antiperovskite Sr3SnO
functional: r2SCAN+rVV10
average linear thermal expansivity at T = 300 K: 14.6 ×10⁻⁶ K⁻¹
average linear CTE (300–1000 K): 15.2 ×10⁻⁶ K⁻¹
αL (full QHA, 300 K): 15.7 ×10⁻⁶ K⁻¹
thermodynamic Gruneisen parameter (300 K): 1.50
(∂P/∂T)_V at 300 K: 2.2 MPa/K
zero-point volume expansion: 0.50 % of volume

inverse perovskite Ca3SnO
functional: r²SCAN
average linear thermal expansivity at T = 300 K: 14.8 ×10⁻⁶ K⁻¹
average linear CTE (300–1000 K): 15.6 ×10⁻⁶ K⁻¹
αL (full QHA, 300 K): 15.8 ×10⁻⁶ K⁻¹
thermodynamic Gruneisen parameter (300 K): 1.54
(∂P/∂T)_V at 300 K: 2.6 MPa/K
zero-point volume expansion: 0.67 % of volume

CaCdGe (P-62m)
functional: r²SCAN
average linear thermal expansivity at T = 300 K: 17.8 ×10⁻⁶ K⁻¹
average linear CTE (300–1000 K): 18.4 ×10⁻⁶ K⁻¹
αL (full QHA, 300 K): 19.6 ×10⁻⁶ K⁻¹
electronic component αe of the coefficient of thermal expansion: 0.1 ×10⁻⁶ K⁻¹
thermodynamic Gruneisen parameter (300 K): 1.68
(∂P/∂T)_V at 300 K: 2.9 MPa/K

FeB-type YPt
functional: r²SCAN
average linear thermal expansivity at T = 300 K: 10.0 ×10⁻⁶ K⁻¹
average linear CTE (300–1000 K): 10.3 ×10⁻⁶ K⁻¹
αL (full QHA, 300 K): 10.5 ×10⁻⁶ K⁻¹
electronic component αe of the coefficient of thermal expansion: 0.1 ×10⁻⁶ K⁻¹
thermodynamic Gruneisen parameter (300 K): 1.74
(∂P/∂T)_V at 300 K: 3.2 MPa/K

Ga4Sb3As (P-43m, no. 215)
functional: r2SCAN+rVV10
average linear thermal expansivity at T = 300 K: 6.8 ×10⁻⁶ K⁻¹
average linear CTE (300–1000 K): 7.2 ×10⁻⁶ K⁻¹
αL (full QHA, 300 K): 7.0 ×10⁻⁶ K⁻¹
thermodynamic Gruneisen parameter (300 K): 0.82
(∂P/∂T)_V at 300 K: 1.2 MPa/K
zero-point volume expansion: 0.34 % of volume